DFT results

Crystal, Method, Remark, Result
a-Ge14In20S16Se50, r²SCAN+rVV10, a learned potential made the glass; this method failed its lab check; its conductivities tend to be low, Allen-Feldman thermal conductivity at 600 K 0.171 W m-1 K-1
a-As10Sb21Se69, r²SCAN+rVV10, a learned potential made the glass; this method failed its lab check; its conductivities tend to be low, Allen-Feldman thermal conductivity at 600 K 0.158 W m-1 K-1
a-B66C8N26 (ρ = 3.087 g/cm³), r²SCAN+rVV10, a learned potential made the glass; the glass is under strong stress; this method failed its lab check; its conductivities tend to be low, Allen-Feldman thermal conductivity at 600 K 3.26 W m-1 K-1
amorphous Zr55Ti25Hf20 oxide, r²SCAN+rVV10, a learned potential made the glass; this method failed its lab check; its conductivities tend to be low, Allen-Feldman thermal conductivity at 100 K 0.463 W m-1 K-1; Allen-Feldman thermal conductivity at 150 K 0.669 W m-1 K-1; Allen-Feldman thermal conductivity at 200 K 0.821 W m-1 K-1; Allen-Feldman thermal conductivity at 250 K 0.930 W m-1 K-1; Allen-Feldman thermal conductivity at 400 K 1.10 W m-1 K-1; Allen-Feldman thermal conductivity at 500 K 1.15 W m-1 K-1
amorphous Si oxynitride with 73% N, r²SCAN+rVV10, a learned potential made the glass; this method failed its lab check; its conductivities tend to be low, Allen-Feldman thermal conductivity at 100 K 0.466 W m-1 K-1; Allen-Feldman thermal conductivity at 150 K 0.756 W m-1 K-1; Allen-Feldman thermal conductivity at 200 K 0.983 W m-1 K-1; Allen-Feldman thermal conductivity at 250 K 1.16 W m-1 K-1; Allen-Feldman thermal conductivity at 400 K 1.47 W m-1 K-1; Allen-Feldman thermal conductivity at 500 K 1.58 W m-1 K-1
a-In0.78Zn0.22O1.39, r²SCAN+rVV10, a learned potential made the glass; this method failed its lab check; its conductivities tend to be low, Allen-Feldman thermal conductivity at 600 K 0.896 W m-1 K-1
amorphous Si91B9 at 2.336 g/cm³, r²SCAN+rVV10, a learned potential made the glass; this method failed its lab check; its conductivities tend to be low, Allen-Feldman thermal conductivity at 100 K 0.475 W m-1 K-1; Allen-Feldman thermal conductivity at 150 K 0.629 W m-1 K-1; Allen-Feldman thermal conductivity at 200 K 0.716 W m-1 K-1; Allen-Feldman thermal conductivity at 250 K 0.767 W m-1 K-1; Allen-Feldman thermal conductivity at 400 K 0.833 W m-1 K-1; Allen-Feldman thermal conductivity at 500 K 0.850 W m-1 K-1
a-Hf0.59Al0.41OxNy (N/(N+O) = 0.42), r²SCAN+rVV10, a learned potential made the glass; this method failed its lab check; its conductivities tend to be low, Allen-Feldman thermal conductivity at 600 K 0.946 W m-1 K-1
amorphous La50Nb37Ba13 oxide, r²SCAN+rVV10, a learned potential made the glass; this method failed its lab check; its conductivities tend to be low, Allen-Feldman thermal conductivity at 100 K 0.364 W m-1 K-1; Allen-Feldman thermal conductivity at 150 K 0.474 W m-1 K-1; Allen-Feldman thermal conductivity at 200 K 0.552 W m-1 K-1; Allen-Feldman thermal conductivity at 250 K 0.606 W m-1 K-1; Allen-Feldman thermal conductivity at 400 K 0.693 W m-1 K-1; Allen-Feldman thermal conductivity at 500 K 0.720 W m-1 K-1
a-Hf0.87Zr0.13OxNy (N/(N+O) = 0.06), r²SCAN+rVV10, a learned potential made the glass; this method failed its lab check; its conductivities tend to be low, Allen-Feldman thermal conductivity at 600 K 0.989 W m-1 K-1
a-Ga0.5Ge0.3W0.2O1.95, r²SCAN+rVV10, a learned potential made the glass; this method failed its lab check; its conductivities tend to be low, Allen-Feldman thermal conductivity at 600 K 0.652 W m-1 K-1
a-Si0.59Al0.41OxNy (N/(N+O) = 0.47), r²SCAN+rVV10, a learned potential made the glass; this method failed its lab check; its conductivities tend to be low, Allen-Feldman thermal conductivity at 600 K 1.62 W m-1 K-1
a-Sn0.64Ga0.36O1.82, r²SCAN+rVV10, a learned potential made the glass; this method failed its lab check; its conductivities tend to be low, Allen-Feldman thermal conductivity at 100 K 0.451 W m-1 K-1; Allen-Feldman thermal conductivity at 150 K 0.608 W m-1 K-1; Allen-Feldman thermal conductivity at 200 K 0.717 W m-1 K-1; Allen-Feldman thermal conductivity at 250 K 0.795 W m-1 K-1; Allen-Feldman thermal conductivity at 400 K 0.917 W m-1 K-1; Allen-Feldman thermal conductivity at 500 K 0.955 W m-1 K-1
a-Ga13Se18Te69, r²SCAN+rVV10, a learned potential made the glass; this method failed its lab check; its conductivities tend to be low, Allen-Feldman thermal conductivity at 100 K 0.131 W m-1 K-1; Allen-Feldman thermal conductivity at 150 K 0.136 W m-1 K-1; Allen-Feldman thermal conductivity at 200 K 0.138 W m-1 K-1; Allen-Feldman thermal conductivity at 250 K 0.139 W m-1 K-1; Allen-Feldman thermal conductivity at 400 K 0.140 W m-1 K-1; Allen-Feldman thermal conductivity at 500 K 0.140 W m-1 K-1
a-As31Ge28Se25Te16, r²SCAN+rVV10, a learned potential made the glass; this method failed its lab check; its conductivities tend to be low, Allen-Feldman thermal conductivity at 600 K 0.152 W m-1 K-1
amorphous Si79N11H10 at 2.283 g/cm³, r²SCAN+rVV10, a learned potential made the glass; this method failed its lab check; its conductivities tend to be low, Allen-Feldman thermal conductivity at 100 K 0.412 W m-1 K-1; Allen-Feldman thermal conductivity at 150 K 0.547 W m-1 K-1; Allen-Feldman thermal conductivity at 200 K 0.626 W m-1 K-1; Allen-Feldman thermal conductivity at 250 K 0.674 W m-1 K-1; Allen-Feldman thermal conductivity at 400 K 0.737 W m-1 K-1; Allen-Feldman thermal conductivity at 500 K 0.754 W m-1 K-1
a-Ta0.64Nb0.27Si0.09O2.455, r²SCAN+rVV10, a learned potential made the glass; this method failed its lab check; its conductivities tend to be low, Allen-Feldman thermal conductivity at 100 K 0.364 W m-1 K-1; Allen-Feldman thermal conductivity at 150 K 0.490 W m-1 K-1; Allen-Feldman thermal conductivity at 200 K 0.580 W m-1 K-1; Allen-Feldman thermal conductivity at 250 K 0.646 W m-1 K-1; Allen-Feldman thermal conductivity at 400 K 0.762 W m-1 K-1; Allen-Feldman thermal conductivity at 500 K 0.801 W m-1 K-1
a-Ti0.54Bi0.46O1.77, r²SCAN+rVV10, a learned potential made the glass; this method failed its lab check; its conductivities tend to be low, Allen-Feldman thermal conductivity at 100 K 0.343 W m-1 K-1; Allen-Feldman thermal conductivity at 150 K 0.491 W m-1 K-1; Allen-Feldman thermal conductivity at 200 K 0.601 W m-1 K-1; Allen-Feldman thermal conductivity at 250 K 0.680 W m-1 K-1; Allen-Feldman thermal conductivity at 400 K 0.806 W m-1 K-1; Allen-Feldman thermal conductivity at 500 K 0.845 W m-1 K-1
a-Si0.54P0.3Ti0.16O2.15, r²SCAN+rVV10, a learned potential made the glass; this method failed its lab check; its conductivities tend to be low, Allen-Feldman thermal conductivity at 600 K 0.966 W m-1 K-1
a-Hf0.6Zr0.33Sr0.07O1.93, r²SCAN+rVV10, a learned potential made the glass; this method failed its lab check; its conductivities tend to be low, Allen-Feldman thermal conductivity at 100 K 0.409 W m-1 K-1; Allen-Feldman thermal conductivity at 150 K 0.574 W m-1 K-1; Allen-Feldman thermal conductivity at 200 K 0.696 W m-1 K-1; Allen-Feldman thermal conductivity at 250 K 0.784 W m-1 K-1; Allen-Feldman thermal conductivity at 400 K 0.923 W m-1 K-1; Allen-Feldman thermal conductivity at 500 K 0.966 W m-1 K-1
amorphous In62Al38 oxide, r²SCAN+rVV10, a learned potential made the glass; this method failed its lab check; its conductivities tend to be low, Allen-Feldman thermal conductivity at 100 K 0.406 W m-1 K-1; Allen-Feldman thermal conductivity at 150 K 0.552 W m-1 K-1; Allen-Feldman thermal conductivity at 200 K 0.657 W m-1 K-1; Allen-Feldman thermal conductivity at 250 K 0.732 W m-1 K-1; Allen-Feldman thermal conductivity at 400 K 0.853 W m-1 K-1; Allen-Feldman thermal conductivity at 500 K 0.890 W m-1 K-1
a-Si0.53Al0.47OxNy (N/(N+O) = 0.07), r²SCAN+rVV10, a learned potential made the glass; this method failed its lab check; its conductivities tend to be low, Allen-Feldman thermal conductivity at 100 K 0.472 W m-1 K-1; Allen-Feldman thermal conductivity at 150 K 0.699 W m-1 K-1; Allen-Feldman thermal conductivity at 200 K 0.865 W m-1 K-1; Allen-Feldman thermal conductivity at 250 K 0.987 W m-1 K-1; Allen-Feldman thermal conductivity at 400 K 1.20 W m-1 K-1; Allen-Feldman thermal conductivity at 500 K 1.27 W m-1 K-1
a-As30Ge35S35, r²SCAN+rVV10, a learned potential made the glass; this method failed its lab check; its conductivities tend to be low, Allen-Feldman thermal conductivity at 100 K 0.192 W m-1 K-1; Allen-Feldman thermal conductivity at 150 K 0.211 W m-1 K-1; Allen-Feldman thermal conductivity at 200 K 0.219 W m-1 K-1; Allen-Feldman thermal conductivity at 250 K 0.223 W m-1 K-1; Allen-Feldman thermal conductivity at 400 K 0.229 W m-1 K-1; Allen-Feldman thermal conductivity at 500 K 0.230 W m-1 K-1
a-Ge32S54Sn14, r²SCAN+rVV10, a learned potential made the glass; this method failed its lab check; its conductivities tend to be low, Allen-Feldman thermal conductivity at 600 K 0.241 W m-1 K-1
a-(TeO2)0.701(WO3)0.249(ZrO2)0.05, r²SCAN+rVV10, a learned potential made the glass; this method failed its lab check; its conductivities tend to be low, Allen-Feldman thermal conductivity at 100 K 0.305 W m-1 K-1; Allen-Feldman thermal conductivity at 150 K 0.394 W m-1 K-1; Allen-Feldman thermal conductivity at 200 K 0.457 W m-1 K-1; Allen-Feldman thermal conductivity at 250 K 0.503 W m-1 K-1; Allen-Feldman thermal conductivity at 400 K 0.581 W m-1 K-1; Allen-Feldman thermal conductivity at 500 K 0.607 W m-1 K-1
a-In0.66Sn0.23Al0.11O1.615, r²SCAN+rVV10, a learned potential made the glass; this method failed its lab check; its conductivities tend to be low, Allen-Feldman thermal conductivity at 600 K 0.878 W m-1 K-1
"a-B–N–H (59 at.% B, 30 at.% N and 11 at.% H, ρ = 1.821 g/cm³)", r²SCAN+rVV10, a learned potential made the glass; this method failed its lab check; its conductivities tend to be low, Allen-Feldman thermal conductivity at 100 K 0.351 W m-1 K-1; Allen-Feldman thermal conductivity at 150 K 0.566 W m-1 K-1; Allen-Feldman thermal conductivity at 200 K 0.769 W m-1 K-1; Allen-Feldman thermal conductivity at 250 K 0.947 W m-1 K-1; Allen-Feldman thermal conductivity at 400 K 1.32 W m-1 K-1; Allen-Feldman thermal conductivity at 500 K 1.47 W m-1 K-1
a-Ag3.9Sb33.6Te62.5, r²SCAN+rVV10, a learned potential made the glass; this method failed its lab check; its conductivities tend to be low, Allen-Feldman thermal conductivity at 600 K 0.150 W m-1 K-1
amorphous In11Sn7Se52Te30, r²SCAN+rVV10, a learned potential made the glass; this method failed its lab check; its conductivities tend to be low, Allen-Feldman thermal conductivity at 600 K 0.152 W m-1 K-1
amorphous Si22Zr18Zn6Te54 oxide, r²SCAN+rVV10, a learned potential made the glass; this method failed its lab check; its conductivities tend to be low, Allen-Feldman thermal conductivity at 600 K 0.606 W m-1 K-1
amorphous Al65Si35 oxynitride with 48% N, r²SCAN+rVV10, a learned potential made the glass; this method failed its lab check; its conductivities tend to be low, Allen-Feldman thermal conductivity at 600 K 1.77 W m-1 K-1
amorphous In42Zn33Sn25 oxide, r²SCAN+rVV10, a learned potential made the glass; this method failed its lab check; its conductivities tend to be low, Allen-Feldman thermal conductivity at 600 K 0.903 W m-1 K-1